Task: estimate the PBEsol+DMFT result for MgTaRh2 [I4/mmm].
Answer: γ 3.560 mJ/(mol K²)